| Crystal | Space group | System | Method | Remark | Result |
|---|---|---|---|---|---|
| In1 N1 Y2 Zr1 | P4/mmm | - | r2SCAN | metallic, and in good metals electrons carry most of the heat | PBEsol Wiedemann-Franz electronic thermal conductivity κel at 300 K 18 W m⁻¹ K⁻¹; Pugh's ratio B/G 1.55; vl 5.51 km/s; transverse wave speed cT 3.25 km/s; mean acoustic wave velocity 3.60 km/s; ΘD 389 K; theoretical minimum κL 0.88 W m⁻¹ K⁻¹ |
| C2 Hf1 Sc3 Sn2 | P3m1 | - | r2SCAN | metallic, and in good metals electrons carry most of the heat | κe (Wiedemann–Franz, 300 K) 30 W m⁻¹ K⁻¹; Pugh's ratio B/G 1.44; vl 5.67 km/s; transverse wave speed cT 3.41 km/s; mean acoustic wave velocity 3.77 km/s; ΘD 428 K; theoretical minimum κL 1.0 W m⁻¹ K⁻¹ |
| PtSi | P4/nmm | - | r2SCAN | metallic, and in good metals electrons carry most of the heat | PBEsol Wiedemann-Franz electronic thermal conductivity κel at 300 K 77 W m⁻¹ K⁻¹; Pugh's ratio B/G 2.15; vl 4.99 km/s; transverse wave speed cT 2.67 km/s; mean acoustic wave velocity 2.99 km/s; ΘD 364 K; theoretical minimum κL 0.97 W m⁻¹ K⁻¹ |
| B31 nickel monosilicide | - | T = 300 K | r2SCAN | metallic, and in good metals electrons carry most of the heat; the lattice part leaves out scattering by electrons, so may be too high | κe (Wiedemann–Franz, 300 K) 79 W m⁻¹ K⁻¹; phonon thermal conductivity 12 W m⁻¹ K⁻¹; isotopically pure κph 12 W m⁻¹ K⁻¹; lattice contribution to the thermal conductivity with 100 nm grains 7.7 W m⁻¹ K⁻¹; lattice thermal diffusivity 3.8 mm²/s; isochoric volumetric heat capacity 3.02 MJ/(m³ K); heat-capacity-weighted anharmonic linewidth-to-frequency ratio in percent 0.99 |
| Ca1 Ge1 Zn1 | P-6m2 | - | r2SCAN | metallic, and in good metals electrons carry most of the heat | κe (Wiedemann–Franz, 300 K) 6.2 W m⁻¹ K⁻¹; Pugh's ratio B/G 1.37; vl 4.97 km/s; transverse wave speed cT 3.02 km/s; mean acoustic wave velocity 3.33 km/s; ΘD 355 K; theoretical minimum κL 0.78 W m⁻¹ K⁻¹ |
| Hf2S | P63/mmc | at 300 K | r2SCAN | metallic, and in good metals electrons carry most of the heat; the lattice part leaves out scattering by electrons, so may be too high | κe (Wiedemann–Franz, 300 K) 17 W m⁻¹ K⁻¹; phononic part of the thermal conductivity for heat flow along the crystallographic a axis 45 W m⁻¹ K⁻¹; κL along b 45 W m⁻¹ K⁻¹; lattice thermal conductivity along [001] 31 W m⁻¹ K⁻¹ |
| In1 Ru3 Zr2 | P4/mmm | - | r2SCAN | metallic, and in good metals electrons carry most of the heat | κe (Wiedemann–Franz, 300 K) 80 W m⁻¹ K⁻¹; Pugh's ratio B/G 2.14; vl 5.59 km/s; transverse wave speed cT 3.00 km/s; mean acoustic wave velocity 3.35 km/s; ΘD 388 K; theoretical minimum κL 0.98 W m⁻¹ K⁻¹ |
| Ga2 S1 Zr4 | C2/m | - | r2SCAN | metallic, and in good metals electrons carry most of the heat | κe (Wiedemann–Franz, 300 K) 16 W m⁻¹ K⁻¹; Pugh's ratio B/G 2.15; vl 5.53 km/s; transverse wave speed cT 2.97 km/s; mean acoustic wave velocity 3.31 km/s; ΘD 366 K; theoretical minimum κL 0.88 W m⁻¹ K⁻¹ |
| Heusler NdAg2In | - | - | r2SCAN | metallic, and in good metals electrons carry most of the heat | κe (Wiedemann–Franz, 300 K) 26 W m⁻¹ K⁻¹; Pugh's ratio B/G 3.21; vl 3.55 km/s; transverse wave speed cT 1.67 km/s; mean acoustic wave velocity 1.88 km/s; ΘD 199 K; theoretical minimum κL 0.48 W m⁻¹ K⁻¹ |
| HfTa3Si2 | Fmm2 | - | r2SCAN | metallic, and in good metals electrons carry most of the heat | κe (Wiedemann–Franz, 300 K) 22 W m⁻¹ K⁻¹; Pugh's ratio B/G 1.58; vl 5.40 km/s; transverse wave speed cT 3.17 km/s; mean acoustic wave velocity 3.51 km/s; ΘD 410 K; theoretical minimum κL 1.0 W m⁻¹ K⁻¹ |
| Pt2Te3 | R-3m | at 300 K | r²SCAN+rVV10 | metallic, and in good metals electrons carry most of the heat; the lattice part leaves out scattering by electrons, so may be too high | Wiedemann–Franz estimate of the electron thermal conductivity in r2SCAN at 300 K 27 W m⁻¹ K⁻¹; phonon thermal conductivity 10 W m⁻¹ K⁻¹; isotopically pure κph 11 W m⁻¹ K⁻¹; lattice contribution to the thermal conductivity with 100 nm grains 6.6 W m⁻¹ K⁻¹; lattice thermal diffusivity 6.2 mm²/s; isochoric volumetric heat capacity 1.67 MJ/(m³ K); heat-capacity-weighted anharmonic linewidth-to-frequency ratio in percent 0.44 |
| VW2 | I4/mmm | - | r2SCAN | metallic, and in good metals electrons carry most of the heat | κe (Wiedemann–Franz, 300 K) 160 W m⁻¹ K⁻¹; Pugh's ratio B/G 2.50; vl 5.26 km/s; transverse wave speed cT 2.69 km/s; mean acoustic wave velocity 3.01 km/s; ΘD 364 K; theoretical minimum κL 0.98 W m⁻¹ K⁻¹ |
| Ca1 Ga1 Rh2 Si1 | I4mm | - | r2SCAN | metallic, and in good metals electrons carry most of the heat | κe (Wiedemann–Franz, 300 K) 49 W m⁻¹ K⁻¹; Pugh's ratio B/G 1.92; vl 5.39 km/s; transverse wave speed cT 2.99 km/s; mean acoustic wave velocity 3.33 km/s; ΘD 383 K; theoretical minimum κL 0.94 W m⁻¹ K⁻¹ |
| Rh3 Ti5 | P4/mmm | - | r2SCAN | metallic, and in good metals electrons carry most of the heat | PBEsol Wiedemann-Franz electronic thermal conductivity κel at 300 K 15 W m⁻¹ K⁻¹; Pugh's ratio B/G 2.66; vl 5.96 km/s; transverse wave speed cT 2.98 km/s; mean acoustic wave velocity 3.35 km/s; ΘD 403 K; theoretical minimum κL 1.1 W m⁻¹ K⁻¹ |
| Ge1 V6 W1 | Pm-3 | - | r2SCAN | metallic, and in good metals electrons carry most of the heat | κe (Wiedemann–Franz, 300 K) 7.8 W m⁻¹ K⁻¹; Pugh's ratio B/G 2.40; vl 6.11 km/s; transverse wave speed cT 3.16 km/s; mean acoustic wave velocity 3.54 km/s; ΘD 440 K; theoretical minimum κL 1.2 W m⁻¹ K⁻¹ |
| FeNiPt2 | P4/mmm | - | r2SCAN | metallic, and in good metals electrons carry most of the heat | PBEsol Wiedemann-Franz electronic thermal conductivity κel at 300 K 170 W m⁻¹ K⁻¹; Pugh's ratio B/G 2.23; vl 4.89 km/s; transverse wave speed cT 2.59 km/s; mean acoustic wave velocity 2.90 km/s; ΘD 362 K; theoretical minimum κL 0.99 W m⁻¹ K⁻¹ |